Simulation summary

Q: What does our DFT code (r²SCAN) give for B-doped Ge (10^18.5 cm⁻³) grown at 900 °C?
A: The log10 of the holes per cm³ is 18.56, the acceptor level is 0.00697 eV and the log10 of the solubility per cm³ is 18.97.

Task: estimate the HSE (33% exact exchange) defect energies in mass action result for GaSb with 10^19 zinc dopant atoms per cubic centimetre, synthesized at 700 °C with the anion share set to 1.
Answer: log10 of the holes per cm³ 19.00 and supersaturation -0.783 eV

Q: What does HSE06 defect energies with PBEsol corrections in mass action give for 4H-SiC, doped with 10^19.25 cm⁻³ Al, grown at 1900 °C with anion share 0.8?
A: The log10 of the holes per cm³ is 18.06, the log10 of the compensating charge per cm³ is 15.16, the log10 of the solubility per cm³ is 19.91 and the supersaturation is -0.526 eV.

Task: estimate the VASP (PBEsol with hybrid band edges) result for GaSe with 10^18 magnesium dopant atoms per cubic centimetre, synthesized at 800 °C with the anion share set to 1.
Answer: log10 of the holes per cm³ 15.18, acceptor level 0.225 eV and log10 of the solubility per cm³ 16.84

Task: estimate the HSE06 defect energies in mass action result for niobium-doped WS₂ with a dopant concentration of 10^20.7 cm⁻³, annealed at 425 °C after growth at 925 °C, an anion share of 0.8 and a hydrogen partial pressure of 10^−3.5 bar (remark: hydrogen from H2 or its compound with the anion, whichever gives it the lower chemical potential).
Answer: log10 of the holes per cm³ 20.70 and supersaturation 0.122 eV

Task: estimate the DFT code (r²SCAN) result for SnS with 10^18.4 sodium dopant atoms per cubic centimetre, synthesized at 370 °C with the anion share set to 1.
Answer: log10 of the holes per cm³ 19.70 and supersaturation -0.355 eV

Task: estimate the DFT code (r²SCAN) result for InAs, doped with 10^19.38 cm⁻³ Zn, grown at 900 °C with anion share 0.8 and 10^−1 bar of hydrogen, annealed at 450 °C.
Answer: log10 of the holes per cm³ 19.38, log10 of the compensating charge per cm³ 16.18, log10 of the solubility per cm³ 20.37 and supersaturation -0.469 eV

Task: estimate the VASP (PBEsol with hybrid band edges) result for nitrogen-doped ZnSe with a dopant concentration of 10^19.5 cm⁻³, annealed at 450 °C after growth at 500 °C, an anion share of 0 and a hydrogen partial pressure of 10^−1 bar.
Answer: log10 of the holes per cm³ 17.07 and supersaturation 0.0291 eV

Task: estimate the VASP (PBEsol with hybrid band edges) result for ZnTe with 10^17.27 lithium dopant atoms per cubic centimetre, synthesized at 800 °C with the anion share set to 1.
Answer: log10 of the holes per cm³ 17.42, log10 of the compensating charge per cm³ 15.5, log10 of the solubility per cm³ 20.68 and supersaturation -0.747 eV

Task: estimate the VASP (PBEsol with hybrid band edges) result for aluminum-doped 4H-SiC with a doping concentration of 10^18.3 cm⁻³, annealed at 1200 °C after growth at 2000 °C, an anion share of 0.5 and a hydrogen pressure of 10^−1 bar (remark: hydrogen from H2 or its compound with the anion, whichever gives it the lower chemical potential).
Answer: log10 of the holes per cm³ 16.07, acceptor level 0.354 eV, log10 of the compensating charge per cm³ 15.09, log10 of the solubility per cm³ 20.01 and supersaturation -1.29 eV

Task: estimate the VASP (PBEsol) result for CdTe with 10^20.7 phosphorus dopant atoms per cubic centimetre, synthesized at 1000 °C with the anion share set to 1.
Answer: log10 of the holes per cm³ 20.39, acceptor level 0.0498 eV, log10 of the compensating charge per cm³ 20.04 and supersaturation 0.921 eV

Task: estimate the DFT code (r²SCAN) result for magnesium-doped GaAs with a dopant concentration of 10^18.3 cm⁻³, annealed at 475 °C after growth at 475 °C, an anion share of 0 and a hydrogen partial pressure of 10^−1 bar.
Answer: log10 of the holes per cm³ 18.30, acceptor level 0.0208 eV, log10 of the compensating charge per cm³ 12.9 and supersaturation 0.137 eV